Simulation summary

- tetragonal PuOs$_2$Si$_2$ (space group I4/mmm): r²SCAN unit cell volume 169.8 Å³, number of atoms in the cell 10
- orthorhombic Mn$_2$Co$_3$Si (space group Cmmm): SevenNet-0 (machine-learned potential) unit cell volume 275.2 Å³, number of atoms in the cell 24
- kesterite-type copper zinc tin sulfide: AM05 unit cell volume 318.2 Å³, number of atoms in the cell 16
- monoclinic Pt$_2$Cu$_2$AsPS$_4$ (space group Cm): PBEsol unit cell volume 333.7 Å³, number of formula units Z 2
- MgZrTiO5 (space group Cmc21): r²SCAN unit cell volume 396.9 Å³, number of atoms in the cell 32
- orthorhombic yttrium borate (space group Cmcm): r²SCAN unit cell volume 654.0 Å³, number of formula units Z 12
- trigonal LaGaGe (space group P3m1): r²SCAN unit cell volume (3 atoms) 71.22 Å³
- TaAs (space group P-6m2): r²SCAN unit cell volume 34.70 Å³, number of atoms in the cell 2, volume per atom 17.35 Å³
- orthorhombic Cd$_2$HgSTe$_2$ (space group Imm2): Stillinger-Weber (force field) unit cell volume (12 atoms) 368.3 Å³
- tetragonal Y$_2$MnPdC (space group P4/mmm): r²SCAN unit cell volume 93.55 Å³, number of formula units Z 1, volume per atom 18.71 Å³
- orthorhombic SrTiPt$_2$ (space group Cmmm): r²SCAN unit cell volume 157.8 Å³, number of formula units Z 2
- cubic RuIr$_3$Ga$_4$ (space group Im$\bar{3}$m): LDA unit cell volume (16 atoms) 213.7 Å³, volume per atom 13.36 Å³
- hexagonal Ra$_2$Pt (space group P6$_3$mc): r²SCAN unit cell volume 296.3 Å³, number of formula units Z 2
- triclinic In$_4$Hf$_2$SnO$_{12}$ (space group P1): r²SCAN unit cell volume (Z = 1) 232.9 Å³
- orthorhombic ScCo$_2$In (space group Cmmm): PET-OMat-S (machine-learned potential) unit cell volume 120.0 Å³, number of atoms in the cell 8, volume per atom 15.00 Å³
- half-Heusler TiRhSn: r²SCAN unit cell volume (Z = 4) 231.8 Å³, volume per atom 19.32 Å³
- tetragonal RaHBr (space group P4/nmm): r²SCAN unit cell volume 167.1 Å³, number of atoms in the cell 6
- tetragonal K$_2$AlH$_5$ (space group P4/mmm): PET-MAD-S 1.6+D3(BJ) (machine-learned potential) unit cell volume (8 atoms) 120.2 Å³
- tetragonal TaMnCu$_6$ (space group P4/mmm): r²SCAN unit cell volume 103.1 Å³, number of atoms in the cell 8
- tetragonal Li$_2$CaBeN$_2$ (space group P$\bar{4}$2$_1$m): r²SCAN unit cell volume (Z = 2) 145.1 Å³
- Li2MgHfS4 (space group I-4): r²SCAN unit cell volume 360.3 Å³, number of atoms in the cell 16
- monoclinic AgAuCaO$_2$ (space group C2/c): r²SCAN unit cell volume 342.5 Å³, number of formula units Z 4, volume per atom 17.12 Å³
- hexagonal LaFeNi$_4$ (space group P$\bar{6}$m2): PBEsol unit cell volume 83.29 Å³, number of atoms in the cell 6
- Dy2ZnS4 (space group Pnma): r²SCAN+rVV10 unit cell volume (Z = 4) 661.6 Å³